cubic scandium oxide (Ia-3, no. 206) by HSE06 => lattice thermal conductivity along the most conductive direction at 300 K from the Boltzmann transport equation with HSE06 14.25 W/m·K